{"formula": "Sr2RhTaO6", "sg": "I4/m, tetragonal", "case": "F dopant on an O site (F_O), Wyck. 8h, x/a = 0.22, y/b = 0.29, z/c = 0, allowed chemical potentials that minimize the defect's E_f", "xc": "r2SCAN with HSE06 band edges", "remark": "further charges may be stable", "defect formation enthalpy with the Fermi energy at midgap [eV]": 1.48}
{"formula": "KYFeCl6", "sg": "P312, trigonal", "xc": "LDA", "magnetic moment [μB per atom]": 0.4}
{"formula": "SnSiP3", "sg": "Pnma", "xc": "r2SCAN", "tin phonon band centre [cm^-1]": 99, "silicon phonon band centre [cm^-1]": 327, "phosphorus phonon band centre [cm^-1]": 272}
{"formula": "NaNiF3", "sg": "Pnma", "xc": "r2SCAN", "max. atomic moment [μB]": 1.69, "saturation magnetization [T]": 0.00, "energy gain of the FM state over the most stable alternative spin configuration [meV per magnetic atom]": -63, "measured": "ordered moment 2 μB (orthorhombic, for Ni, 4.2 K); NaNiF3 (phase not stated): saturation moment per atom 0.0118 μB (in a saturating field, 77 K, weak ferromagnetic moment of canted antiferromagnet)"}
{"formula": "Y4Al2O", "sg": "I4/mmm, tetragonal", "xc": "r2SCAN", "spectral reflectance R(λ) at 450 nm [%]": 47, "spectral reflectance R(λ) at 550 nm [%]": 45, "spectral reflectance R(λ) at 633 nm [%]": 54, "spectral reflectance R(λ) at 650 nm [%]": 54}
{"formula": "Cs2CaV2O7", "sg": "P21/c, monoclinic", "xc": "r2SCAN", "first-neighbor distance r(V–O) [Å]": 1.68, "first-neighbor distance r(Ca–O) [Å]": 2.35, "first-neighbor distance r(Cs–O) [Å]": 3.08}
{"formula": "YTaAl", "sg": "P4/nmm, tetragonal", "xc": "r2SCAN", "absorptive part of the interband relative permittivity at 0.5 eV": 48, "absorptive part of the interband relative permittivity at 0.75 eV": 38, "absorptive part of the interband relative permittivity at 1 eV": 30, "absorptive part of the interband relative permittivity at 1.25 eV": 29, "absorptive part of the interband relative permittivity at 1.5 eV": 22, "absorptive part of the interband relative permittivity at 2 eV": 16}
{"formula": "Au4InGaAl2S8", "sg": "Amm2", "xc": "r2SCAN", "calculated electronic band gap [eV]": 0.7}